Simulation summary

In2PH4I3 in P3m1 | DD-r2SCANH with spin-orbit coupling | computed energy band gap: 3.00 eV
TiN, +1% biaxial strain in the (110) plane | GGA-PBEsol | electron-phonon resistivity at 300 K: 15.3 μΩ-cm [experiment: unstrained TiN (face-centred cubic, Fm-3m): resistivity 21.7 μΩ cm]
NaAgAl2S4 in Pc | r²SCAN | calculated density: 2.93 g cm⁻³ | crystal binding energy relative to isolated atoms: 4.02 eV/atom
UCuAs₂ in P4/nmm | r²SCAN | ΔH_f: -0.68 eV/atom